Calculated properties

Formula  Symmetry  Case  Theory  Remark  Result  observed
Sr2AlO4  I4/mmm, #139  -  WC  without LO-TO splitting  top optical phonon 675 cm⁻¹  -
Mg3FeAl8Si10O36  C2, #5  -  r2SCAN+U shifted to the HSE06 gap  -  onset of direct absorption at 1 per μm 6.31 eV; computed onset above band gap 2.08 eV; onset of direct absorption at 10 per μm 8.07 eV; direct absorption at 589 nm 0.00 per μm; efficiency of an ideal solar cell 0.5 μm thick by direct absorption 0.0 %  -
GaN  P4_2/mnm, #136  -  r²SCAN  -  static permittivity 9.6  GaN (P63mc): static permittivity = 9 (300 K)
Zn2FeV3O11  P-1, #2  -  r2SCAN+U  -  net moment 0.00 μB per atom  -
Ga3Al3P5Sb  P3m1, #156  Zn_Al (site 1 of 3), on 1 of 9 sublattice sites  vdW-DF-cx  -  computed gap between filled and empty levels 0.000 eV  -
WSTe/PbI2 vdW heterojunction  -  -  r2SCAN+rVV10 with HSE06 band edges  this method failed a lab check: barrier for holes  hole barrier from the lower sheet into the upper -2.173 eV  -
V2O4F  Cc, #9  -  r2SCAN+U  -  hole mass (along b) 20 m_e; hole mass (at 8° from a) 27 m_e  -
BiCuOTe  P4/nmm, #129  electrons in the conduction band  r2SCAN with spin–orbit coupling  The undoped crystal's own electrons and holes change the coefficient by 10 μV/K or more up to 10²⁰ per cm³ at 300 K, up to 10²⁰ at 600 K and up to 10²¹ at 900 K, and the second set's often at heavier doping and lower temperature too. Those values, of which some even have their sign reversed, hang on the overlap, and on giving electrons and holes the same relaxation time. r2SCAN can close a real gap. HSE06 gives these bands a gap of 0.20 eV  Seebeck coefficient at 300 K (doping 1e+19 per cm³) -5 μV/K; Seebeck coefficient at 300 K (doping 1e+20 per cm³) -83 μV/K; Seebeck coefficient at 300 K (doping 1e+21 per cm³) -40 μV/K  -
Mo6C5  C2/m, #12  -  r²SCAN  -  density of states within about 0.4 eV of the Fermi level 0.577 states/eV per atom  -
InGeF7  P2_1, #4  -  r²SCAN  -  vibrational free energy (50 K) 58 meV/atom; vibrational free energy (100 K) 56 meV/atom; vibrational free energy (200 K) 45 meV/atom; vibrational free energy (298 K) 26 meV/atom; vibrational free energy (600 K) -70 meV/atom; vibrational free energy (1000 K) -253 meV/atom  -
Sc5Mo2  I4/mmm  -  r²SCAN  -  bulk modulus 79 GPa  -
HfOs contact to InGaP2(001)  -  -  r2SCAN with HSE06 band edges  this method failed its lab check  electron barrier 0.76 eV; hole barrier 0.97 eV  -
Sr2MgAg6  P-3m1, #164  -  r²SCAN  -  colour CIELAB (L*) 91; colour CIELAB (a*) -1; colour CIELAB (b*) 4; colour CIELAB (C*) 4  -
SrIrO3  C2/c  -  r²SCAN  -  states at the Fermi level 0.37 per eV per atom  -
Ta2NiIrPt2Zn2  C222, #21  -  SevenNet-l3i5 (machine-learned potential)  doubtful  energy of mixing from TaIrPtZn and TaNiPtZn in the I-4m2 structure 0.164 meV/atom  -
BaCaCuSi3  Fmmm  -  r²SCAN  -  nearest neighbours (Cu–Si) 2.27 Å; nearest neighbours (Ca–Si) 3.30 Å; nearest neighbours (Ba–Si) 3.36 Å  -
Ru2O5  C2/m, #12  -  r²SCAN  -  highest phonon frequency 845 cm-1; highest longitudinal phonon frequency at gamma 845 cm-1; mean phonon frequency 399 cm-1; Debye temperature of the mean phonon frequency 765 K; widest phonon gap 113 cm-1; zero point energy 74.2 meV/atom  -
Nb4FeGe  P4/mcc, #124  -  r²SCAN  -  field gradient Vzz (Nb) 4.15 ×10²¹ V/m²; field gradient's asymmetry (Nb) 0.50; quadrupole coupling size (Nb) 32.1 MHz; highest NQR line (Nb) 5.24 MHz; field gradient Vzz (Fe) 2.12 ×10²¹ V/m²; field gradient's asymmetry (Fe) 0.20  -
Y3Ta12NbO36  P1, #1  -  r2SCANh  -  computed band gap with spin-orbit coupling 1.72 eV; density 8.08 g/cm³; energy above competing phases 30 meV/atom  -
B2NP  P-4m2, #115  -  PBEsol  -  lowest optical phonon at the zone centre (negative if imaginary) 256.1 cm⁻¹  -
Ca3Ga2Ge4O14  C2, #5  holes  r2SCAN with spin–orbit coupling  The holes are so heavy that they may hop rather than move in bands, which the calculation assumes  Seebeck coefficient at 900 K (doping 1e+18 per cm³) 808 μV/K; Seebeck coefficient at 900 K (doping 1e+19 per cm³) 610 μV/K; Seebeck coefficient at 900 K (doping 1e+20 per cm³) 412 μV/K; Seebeck coefficient at 900 K (doping 1e+21 per cm³) 212 μV/K  -
CaPd9In2  P4/mmm, #123  -  r²SCAN  -  resistivity times mean free path along worst axis 17.5 ×10⁻¹⁶ Ω m²  -
Li2B3O4F3  P212121  -  r²SCAN  without LO-TO splitting  top optical phonon 1492 cm⁻¹  -
Nb2SiO5  C2/m  -  r²SCAN  -  volume 11.5 Å³ per atom  -
Sc3C2  P-3m1, #164  at 10 GPa  r²SCAN  -  lowest optical phonon at the zone centre (negative if imaginary) 189.6 cm⁻¹  -
MgScInS4  Imma, #74  -  r²SCAN  -  electron density of states mass 0.25 m_e; effective density of conduction states at 300 K 3.2e+18 per cm³; distance to the next conduction band 1.13 eV; hole mass 1.0 m_e; hole density of states mass 2.4 m_e; effective density of valence states at 300 K 9e+19 per cm³  -
C9H12Cl2CuN4  P-1  -  r2SCAN+rVV10  -  field gradient Vzz (Cu) -8.76 ×10²¹ V/m²; field gradient's asymmetry (Cu) 0.06; quadrupole coupling size (Cu) 46.6 MHz; highest NQR line (Cu) 23.3 MHz  -
CsAg2CeCl6  R-3  -  r2SCAN+U  -  other spins edge below the valence band top 0.81 eV; other spins edge above the conduction band bottom 0.83 eV  -
trirutile Ta2VO6  -  Ta 4f, reference: tantalum, in space group 229  r²SCAN  -  binding energy from the valence band top 25.63 eV; binding energy shift 4.03 eV; initial state part of the shift 3.24 eV; screening part of the shift 0.79 eV  -
Ti2CTe  R3m, #160  -  r²SCAN  -  states at the Fermi level per eV per atom of its element (Ti 3d) 0.39; states at the Fermi level per eV per atom of its element (C 2p) 0.038; states at the Fermi level per eV per atom of its element (Te 5s) 0.008; states at the Fermi level per eV per atom of its element (Te 5p) 0.045  -
Zr2NiAs2  P6_3/mmc, #194  holes  HSE06 with spin–orbit coupling  -  Seebeck coefficient at 600 K (doping 1e+18 per cm³) -25 μV/K; Seebeck coefficient at 600 K (doping 1e+19 per cm³) -25 μV/K; Seebeck coefficient at 600 K (doping 1e+20 per cm³) -23 μV/K  -
mullite-type Al5O6(BO3)  -  electrons in the conduction band  r2SCAN with spin–orbit coupling  -  Seebeck coefficient at 600 K (doping 1e+18 per cm³) -493 μV/K; Seebeck coefficient at 600 K (doping 1e+19 per cm³) -297 μV/K; Seebeck coefficient at 600 K (doping 1e+20 per cm³) -123 μV/K  -